{"formula": "Sc5Ag4Si", "sg": "P4/mmm", "xc": "DFT (PBEsol)", "unit cell volume [Å³]": 189.6, "number of formula units Z": 1, "volume per atom [Å³]": 18.96}
{"formula": "SiC", "sg": "Imm2", "xc": "DFT-LDA", "unit cell volume (20 atoms) [Å³]": 209.2}
{"formula": "1T-PdSe2", "xc": "TM", "cell volume (Z = 1) [Å³]": 59.20, "volume per atom [Å³]": 19.73}
{"formula": "BaSe3", "sg": "Aea2", "xc": "r2SCAN meta-GGA", "cell volume [Å³]": 522.7, "number of formula units Z": 4, "volume per atom [Å³]": 32.67}
{"formula": "Pb5Se3Te2", "sg": "Immm", "xc": "DFT-LDA", "unit cell volume (20 atoms) [Å³]": 581.2}
{"formula": "MoB-type WB", "xc": "PBE+D3", "cell volume V (16 atoms) [Å³]": 164.0, "volume per atom [Å³]": 10.25}
{"formula": "Ti2Pt2CoCu3", "sg": "Pm", "xc": "DFT (PBEsol)", "unit-cell volume (8 atoms) [Å³]": 104.4}
{"formula": "Ta3BeB5", "sg": "P-62m", "xc": "r2SCAN meta-GGA", "conventional cell volume [Å³]": 83.97, "number of atoms in the cell": 9}
{"formula": "Na3LiAl4O8", "sg": "C2", "xc": "DFT (PBE)", "unit cell volume [Å³]": 399.0, "number of formula units Z": 2}
{"formula": "Bi4SSeTe4", "sg": "Cm", "xc": "r²SCAN+D3(BJ)", "conventional cell volume (20 atoms) [Å³]": 645.0}
{"formula": "Ni2CuSn", "sg": "Cmcm", "xc": "MACE-MPA-0 (machine-learned potential)", "unit cell volume [Å³]": 212.5, "number of formula units Z": 4}
{"formula": "ZrS4", "sg": "P4/nbm", "xc": "HSEsol", "unit cell volume (Z = 2) [Å³]": 202.3, "volume per atom [Å³]": 20.23}